Compound & Space group & Method & M$_{tot}$ [μB per formula unit] \\
\hline
MgTi$_3$N & Pm$\bar{3}$m & r2SCAN & 0.00 \\